Calculated properties

## Ni2RhTe2 (P21/m)
DFT (r2SCAN) results
unit-cell volume (Z = 2): 180.7 Å³
volume per atom: 18.07 Å³

## Pd$_{5}$AuIn$_{3}$ (P6$_{3}$/mcm, No. 193)
DFT (r2SCAN) results
cell volume (Z = 2): 305.8 Å³

## InGaMgO4 (R3m)
PET-MAD-S 1.6 (machine-learned potential) results
unit-cell volume (hexagonal axes, 21 atoms): 243.5 Å³
volume per atom: 11.60 Å³

## V$_{4}$FeIrSi$_{2}$ (Pm, No. 6)
DFT (r2SCAN) results
cell volume V (8 atoms): 100.9 Å³

## Mg$_{2}$Al (C2/c, No. 15)
revTPSS results
unit cell volume: 241.7 Å³
number of formula units Z: 4

## Rb$_{2}$Nb$_{25}$Sb$_{6}$Te$_{4}$I$_{2}$ (P-4m2, No. 115)
r²SCAN+rVV10 results
unit cell volume: 905.2 Å³
number of atoms in the cell: 39
volume per atom: 23.21 Å³

## MgSnN$_{2}$ (P3m1, No. 156)
DFT-LDA results
cell volume V: 54.29 Å³
number of atoms in the cell: 4

## InGa3Sb2As2 (P3m1)
DFT (r2SCAN) results
unit cell volume: 218.4 Å³
number of formula units Z: 1
volume per atom: 27.30 Å³

## BaLiTeF (P4/nmm)
DFT (PBEsol) results
cell volume: 191.9 Å³
number of atoms in the cell: 8

## HfZr$_{2}$C$_{2}$ (Immm, No. 71)
DFT (PBEsol) results
cell volume (10 atoms): 150.4 Å³

## V3Mn (P4/mmm)
mBEEF results
cell volume V (4 atoms): 49.04 Å³

## Ba4GeSb4 (P-43n)
r²SCAN+rVV10 results
volume of the conventional unit cell (72 atoms): 2842 Å³

## Lu$_{2}$Pt (Pnma, No. 62)
DFT (PBEsol) results
unit cell volume: 270.3 Å³
number of formula units Z: 4

## PtLi2Cu4 (I4/mmm)
vdW-DF-cx results
volume of the unit cell: 190.1 Å³
number of formula units Z: 2
volume per atom: 13.58 Å³

## GeSi$_{6}$C (R3m, No. 160)
DFT-LDA results
unit cell volume (hexagonal axes): 420.1 Å³
number of formula units Z: 3
volume per atom: 17.50 Å³

## Ga2SbBi (R3m)
PET-OMAD-S (machine-learned potential) results
conventional cell volume (hexagonal axes): 360.5 Å³
number of formula units Z: 3

## Li$_{2}$GeN$_{2}$ (I4/mmm, No. 139)
DFT (PBEsol) results
volume of the conventional unit cell: 143.5 Å³
number of formula units Z: 2

## zircon-type LuVO4 (I41/amd)
PET-OMat-S (machine-learned potential) results
unit cell volume: 313.3 Å³
number of atoms in the cell: 24
volume per atom: 13.05 Å³

## RuO$_{2}$ (C2/m, No. 12)
SevenNet-0 (machine-learned potential) results
cell volume: 207.6 Å³
number of atoms in the cell: 18

## GaAs
DFT (PBE) results
cell volume V (Z = 4): 191.9 Å³

## Ni$_{4}$InSn$_{2}$Sb (I4/mmm, No. 139)
hybrid DFT (HSE06) results
unit cell volume (16 atoms): 282.3 Å³

## Ti3Zn2In (Cmmm)
DFT-LDA results
unit-cell volume: 186.6 Å³
number of formula units Z: 2

## Mn3WO6 (R-3)
DFT (PBEsol) results
remark: not the ground state
unit cell volume (hexagonal axes): 699.0 Å³
number of atoms in the cell: 60
volume per atom: 11.65 Å³

## Sr$_{2}$SiO$_{4}$ (Fddd, No. 70)
hybrid DFT (HSE06) results
cell volume: 847.1 Å³
number of formula units Z: 8

## Ba$_{4}$ZnCuF$_{12}$ (C2/m, No. 12)
DFT (PBEsol) results
cell volume V: 537.8 Å³
number of atoms in the cell: 36

## SrIn$_{2}$O$_{4}$ (Pnma, No. 62)
vdW-DF2 results
unit cell volume: 405.4 Å³
number of formula units Z: 4
volume per atom: 14.48 Å³

## CdZn$_{2}$O$_{3}$ (Cc, No. 9)
DFT (PBEsol) results
cell volume V (Z = 4): 312.7 Å³
volume per atom: 13.03 Å³

## chalcopyrite ZnGeAs$_{2}$ (I-42d, No. 122)
DFT (PBE) results
cell volume V: 376.5 Å³
number of formula units Z: 4
volume per atom: 23.53 Å³

## CsTlPb2F6 (R3)
SevenNet-0 (machine-learned potential) results
unit cell volume (hexagonal axes): 676.5 Å³
number of atoms in the cell: 30

## InBN$_{2}$ (P3m1, No. 156)
rev-vdW-DF2 results
unit cell volume (8 atoms): 79.85 Å³

## Na$_{2}$CdUS$_{4}$ (P2/m, No. 10)
DFT (r2SCAN) results
unit cell volume: 179.0 Å³
number of atoms in the cell: 8

## MoSSe (P3m1, No. 156)
PET-OMat-S+D3(BJ) (machine-learned potential) results
cell volume (12 atoms): 222.3 Å³